- Li2OsCl6 (R-3, no. 148): r2SCAN+rVV10 DOS near EF (about ±0.4 eV) 0.347 states/eV per atom, spin polarization near the Fermi level -99.35 %, largest local magnetic moment (spin contribution) 1.312 μB
- Ba2AlNbO6 (R-3m): r²SCAN nearest-neighbour Al–O distance 1.91 Å, nearest-neighbour Nb–O distance 1.95 Å, nearest-neighbour Ba–O distance 2.74 Å
- BaIn2P2 (P21/m, no. 11): r2SCAN+SOC (remark: The undoped crystal's own electrons and holes change the coefficient by 10 μV/K or more up to 10¹⁹ per cm³ at 900 K, and the second set's often at heavier doping and lower temperature too. Those values hang on the gap, and on giving electrons and holes the same relaxation time. r2SCAN usually makes a gap too narrow. HSE06 gives these bands a gap of 0.96 eV) carrier concentration n = p in the undoped material at 600 K 4.6e+16 cm^-3, carrier concentration n = p in the undoped material at 900 K 8.8e+17 cm^-3
- BaRh3Ge2 (P6/mmm, no. 191): SevenNet-0 (machine-learned potential) E_f -0.72 eV atom⁻¹